DFT results

Q: What does DFT-LDA give for VMoIrRh (Pmmm)?
A: The conventional cell volume is 54.60 Å³ and the number of formula units Z is 1.

Task: estimate the r²SCAN result for Hf4S (P2/c).
Answer: conventional cell volume (Z = 2) 211.4 Å³ and volume per atom 21.14 Å³

Q: What does SevenNet-l3i5 (machine-learned potential) give for Ba3La3LuO9 (R3, rhombohedral)?
A: The conventional cell volume (hexagonal axes) is 925.1 Å³ and the number of formula units Z is 3.

Task: estimate the r²SCAN result for CsNa2YCl6 (R3, rhombohedral).
Answer: conventional cell volume (hexagonal axes) 888.5 Å³, number of atoms in the cell 30 and volume per atom 29.62 Å³

Task: estimate the r²SCAN result for TaGeB (Cmcm, orthorhombic).
Answer: conventional cell volume 149.2 Å³ and number of formula units Z 4

Q: What does GGA-PBEsol give for Mg2Rh3In (Cmmm, orthorhombic)?
A: The conventional cell volume is 182.1 Å³ and the number of atoms in the cell is 12.

Q: What does PBEsol+D3(BJ) give for Li2MgCl2Br2 (Cmmm)?
A: The conventional cell volume is 278.4 Å³ and the number of formula units Z is 2.

Task: estimate the GGA-PBEsol result for L12 FeCu3 (remark: not the ground state).
Answer: conventional cell volume 45.99 Å³, number of formula units Z 1 and volume per atom 11.50 Å³

Q: What does HSE give for Pb2Cl3F (P2/c)?
A: The conventional cell volume is 337.8 Å³ and the number of formula units Z is 2.

Task: estimate the r²SCAN result for RhIrCu4 (P4/mmm).
Answer: conventional cell volume 74.61 Å³, number of atoms in the cell 6 and volume per atom 12.43 Å³

Task: estimate the GGA-PBEsol result for Mn5Co2 (C2/c, monoclinic).
Answer: conventional cell volume (Z = 4) 283.7 Å³ and volume per atom 10.13 Å³

Task: estimate the PET-MAD-S 1.6 (machine-learned potential) result for In3AlSbAs3 (Pmm2).
Answer: conventional cell volume 228.5 Å³ and number of formula units Z 1

Task: estimate the r²SCAN result for HfIr2Si2 (I4/mmm).
Answer: conventional cell volume 153.1 Å³ and number of formula units Z 2

Task: estimate the GGA-PBEsol result for NbVC2 (P-6m2, hexagonal).
Answer: conventional cell volume (Z = 1) 46.94 Å³

Task: estimate the CHGNet 0.3.0 (machine-learned potential) result for Ni3Si (Pm-3m).
Answer: conventional cell volume (Z = 1) 42.74 Å³

Q: What does r²SCAN+rVV10 give for ScCoSi2 (Cmcm, orthorhombic)?
A: The conventional cell volume (16 atoms) is 234.6 Å³.

Q: What does WC give for Mg2STe (R3m, rhombohedral)?
A: The conventional cell volume (hexagonal axes, 12 atoms) is 331.1 Å³ and the volume per atom is 27.59 Å³.

Q: What does r²SCAN+rVV10 give for HgAs2O6 (P-31m, trigonal)?
A: The conventional cell volume (Z = 1) is 103.0 Å³.

Task: estimate the GGA-PBEsol result for YInGa2O6 (R3, rhombohedral).
Answer: conventional cell volume (hexagonal axes) 336.7 Å³ and number of formula units Z 3

Q: What does DFT-LDA give for Rh4Sn3Pb5 (P-43m, cubic)?
A: The conventional cell volume is 265.8 Å³ and the number of formula units Z is 1.

Task: estimate the r²SCAN result for B2 NiMn (Pm-3m, cubic).
Answer: conventional cell volume (Z = 1) 24.84 Å³ and volume per atom 12.42 Å³

Task: estimate the r²SCAN result for Zn3SbI3 (Pmn2_1, orthorhombic).
Answer: conventional cell volume (Z = 2) 481.5 Å³

Q: What does PET-OMat-S (machine-learned potential) give for PtNiGeSi (P2_1, monoclinic)?
A: The conventional cell volume (8 atoms) is 115.3 Å³.

Q: What does GFN1-xTB (tight binding) give for C2GeSi (C2/m, monoclinic)?
A: The conventional cell volume is 189.7 Å³ and the number of formula units Z is 4.

Task: estimate the GGA-PBEsol result for Sr2Pd2Zn (C2/c, monoclinic).
Answer: conventional cell volume 464.7 Å³ and number of atoms in the cell 20

Task: estimate the rSCAN result for Al2B2P3As (P3m1, trigonal).
Answer: conventional cell volume (8 atoms) 131.5 Å³ and volume per atom 16.44 Å³

Task: estimate the GGA-PBEsol result for Cd3Al2O6 (R3m, rhombohedral).
Answer: conventional cell volume (hexagonal axes) 411.8 Å³ and number of formula units Z 3

Task: estimate the r²SCAN+rVV10 result for NbFe2 (P6_3/mmc, hexagonal).
Answer: conventional cell volume 325.0 Å³, number of formula units Z 8 and volume per atom 13.54 Å³

Q: What does HSE give for Ca6ZrSe8 (Fm-3m)?
A: The conventional cell volume is 1641 Å³ and the number of atoms in the cell is 60.

Task: estimate the DFT-LDA result for InGa3O6 (R3, rhombohedral).
Answer: conventional cell volume (hexagonal axes) 304.2 Å³ and number of formula units Z 3

Task: estimate the r²SCAN result for BiGaF6 (R-3).
Answer: conventional cell volume (hexagonal axes) 348.7 Å³ and number of formula units Z 3

Task: estimate the GGA-PBEsol result for HfSiO4 (I-4m2).
Answer: conventional cell volume 134.3 Å³ and number of formula units Z 2